Simulation summary

LaRhGe (space group I41md) | PBEsol | λL (clean limit): 141 nm | superconducting coherence length in the clean limit: 10 nm